orthorhombic AgLuEuTe$_3$ in Cmcm; r2SCAN+rVV10; local magnetic moment on Eu: 6.93 μ_B
MnFe3P4 in Pmm2; HSE06 hybrid DFT; calculated bandgap energy: 0.00 eV
In2GaAs3 in I-4m2, electrons; r2SCAN with spin–orbit coupling (remark: The undoped crystal's own electrons and holes change the coefficient by 10 μV/K or more up to 10¹⁸ per cm³ at 600 K and up to 10¹⁸ at 900 K, and the second set's often at heavier doping and lower temperature too. Those values hang on the gap, and on giving electrons and holes the same relaxation time. r2SCAN usually makes a gap too narrow. HSE06 gives these bands a gap of 0.49 eV); maximum S²σ/τ at 600 K for abs(S) ≥ 100 μV/K: 1.6 ×10¹⁰ W/(m K² s); maximum S²σ/τ at 900 K for abs(S) ≥ 100 μV/K: 3.3 ×10¹⁰ W/(m K² s)
tetragonal AuNb$_7$ in P4/mmm; SG4; frequency of the lowest Γ-point optical mode (negative values denote imaginary frequencies): 100.4 cm⁻¹
orthorhombic Sc$_3$Ge$_5$ in Fdd2; r2SCAN meta-GGA; worst-axis ρ$_{0λ}$: 40.4 ×10⁻¹⁶ Ω m²
amorphous Zr$_{0.59}$Y$_{0.35}$Ti$_{0.06}$O$_{1.825}$; r2SCAN+rVV10 (remark: a learned potential made the glass); average O Born effective charge Z*: -2.53 e; average Ti Born effective charge Z*: 4.60 e; average Y Born effective charge Z*: 3.93 e; average Zr Born effective charge Z*: 5.03 e
orthorhombic Ir$_6$Rh$_5$Co in Immm; r2SCAN meta-GGA; magnetization M: 0.00 Bohr magnetons per atom
rhombohedral PdAg$_6$F$_{12}$ in R-3; r2SCAN meta-GGA; single-crystal elastic constant C15: -2.3 GPa